- rubidium mercury germanide Rb₂HgGe (No. 63), (100)-oriented surface: DFT (r2SCAN) surface IP 1.53 eV
- palladium germanide Pd₃Ge (No. 140), (101)-oriented surface: DFT (r2SCAN) E_surf 1.35 J/m2
- thallium gold sulfide TlAuS (No. 51): r2SCAN+rVV10 shifted to the HSE06 gap long-wavelength refractive index 3.25, high-frequency dielectric constant ε∞ 10.6, index of refraction at 589 nm 3.93, birefringence in the long-wavelength limit 0.131, Δn(589 nm) 0.487, threshold energy for direct absorption of 1 per micrometer 1.26 eV
- palladium bismuth antimonide Pd₅BiSb (No. 123): DFT (r2SCAN) unscreened Drude plasma energy 4.88 eV, smallest eigenvalue of the unscreened plasma frequency tensor 4.62 eV, −ε′/ε″ (633 nm) 0.42, solar-weighted absorptance of an optically thick sample 39 %, fraction of daylight transmitted by a 10-nm-thick film 29 %, energy width ΔE of the hyperbolic window 0.00 eV
- ThTa2O7 (C2/m): DFT (r2SCAN) clamped-ion permittivity ε∞ computed with the r2SCAN functional 4.97
- strontium europium technetium hydride SrEuTcH₆ (No. 216): DFT (r2SCAN) energy above the convex hull 0.0 meV/atom, E_coh 3.24 eV per atom, mass per unit volume 5.30 g/cm3
- GaAl₂P₃O₁₂ (No. 5): DFT (r2SCAN) (remark: without LO-TO splitting) ω_max(Γ) 1222 1/cm
- non-crystalline Hf₁₆.₆₇Si₁₆.₆₇O₆₆.₆₇, electrons trapped by the film itself, site-to-site average: hybrid DFT (HSE06) (remark: this method failed its lab check; a learned potential made the glass) (0/-) level relative to the valence band maximum 5.36 eV, (0/-) level's depth below the conduction band minimum 0.58 eV, (-/2-) level relative to the valence band maximum 5.23 eV, (-/2-) level's depth below the conduction band minimum 0.71 eV, (0/2-) level relative to the valence band maximum 5.29 eV, (0/2-) level's depth below the conduction band minimum 0.64 eV
- MgFe2P2 (I4/mmm): DFT (r2SCAN) Fe 3d electron count per atom (filled states) 7.1, occupied Fe 3d band center relative to the Fermi level -2.36 eV, P 3p electron count per atom (filled states) 3.8, occupied P 3p band center relative to the Fermi level -5.47 eV
- Ba2CaGa2P4 (C2/m), at 600 K: r2SCAN+rVV10 κ_lat (a axis) 1.1 W/m·K, lattice thermal conductivity along [010] 2.2 W/m·K, κL along c 1.1 W/m·K
- Li-Au-Cu compound Li₅AuCu₄ (No. 65): DFT-LDA near-Fermi-level density of states (DOS, window half-width ≈ 0.2 eV) 0.307 states/eV per atom
- potassium indium telluride KInTe₂ (No. 140), 300 K: r2SCAN+rVV10 lattice thermal conductivity 1.8 W/m·K, isotopically pure lattice thermal conductivity 1.8 W/m·K, lattice thermal conductivity including grain-boundary scattering (100 nm grains) 1.2 W/m·K, phonon thermal diffusivity 1.5 mm²/s, volumetric heat capacity at constant volume 1.19 MJ/(m³ K), specific-heat-weighted anharmonic phonon linewidth in percent of frequency 2.4
- niobium palladium sulfide Nb₂PdS₆ (No. 12), Si at infinite dilution: r2SCAN+rVV10 (remark: it replaces Pd) solution energy referenced to the solute chemical potential at saturation 1.25 eV, solute misfit volume -2.1 Å³ per solute atom
- Mo₂Hf₃Se₉Te (No. 156), at p = 0.5 GPa: DFT (r2SCAN) theoretical VBM–CBM gap 0.00 eV
- Ca-La-Ir compound CaLa₃Ir (No. 4): DFT (r2SCAN) bulk resistivity times mean free path along the axis where the product is largest 54.9 ×10⁻¹⁶ Ω m²
- silver gold oxide Ag₄AuO₄ (No. 87): DFT (r2SCAN) L* (CIELAB colour) 59, a* (CIELAB colour) 1, b* (CIELAB color) -9, CIELAB chroma 9
- C36 Mg₂Th: DFT (r2SCAN) average Bader charge of Th -0.40 e
- Zr₂Fe₂Ca₃SiO₁₂ (No. 142): r2SCAN+U, with HSE06's ε∞ maximum phonon frequency ω_max at Γ (with NAC) 950 1/cm, static birefringence Δn(0) 0.091
- sodium palladium oxide Na₂PdO₂ (No. 71): r2SCAN shifted to the HSE06 gap threshold energy for direct absorption of 1 per micrometer 3.81 eV, theoretical optical absorption onset relative to Eg 0.70 eV, threshold energy for direct absorption of 10 per micrometer 3.87 eV, α_dir(589 nm) 0.00 per μm, ideal PCE at 0.5 μm absorber thickness (direct transitions only) 0.2 %
- Ca-La-Ni-In compound Ca₂LaNi₄In₂ (No. 12): DFT (r2SCAN) magnitude of CQ(La) 28.1 MHz, highest La NQR frequency 5.91 MHz, In-site Vzz 19.0 ×10²¹ V/m², EFG asymmetry parameter η at the In site 0.17, magnitude of CQ(In) 355 MHz, highest In NQR frequency 59.1 MHz
- ordered Mn₂FeSi₁.₅Ge₁.₅ (No. 44): hybrid DFT (HSE06) near-Fermi-level density of states (DOS, window half-width ≈ 0.4 eV) 0.352 states/eV per atom, spin polarization ratio near the Fermi energy 2.90 %, max. atomic spin moment ms 3.707 μ_B
- radium lanthanum molybdenum oxide Ra₂LaMoO₆ (No. 12): hybrid DFT (HSE06) theoretical direct gap Eg^dir 1.29 eV
- ordered Ti₂Ga₀.₅Al₂.₅ (No. 83): DFT (r2SCAN) unscreened Drude plasma energy 3.23 eV, smallest eigenvalue of the unscreened plasma frequency tensor 3.03 eV, lowest plasmon energy 16.67 eV, solar-weighted absorptance of an optically thick sample 44 %, fraction of daylight transmitted by a 10-nm-thick film 24 %, energy width ΔE of the hyperbolic window 0.00 eV
- Ag5TiS4 (P-1): r2SCAN+rVV10 ΔEf -0.47 eV per atom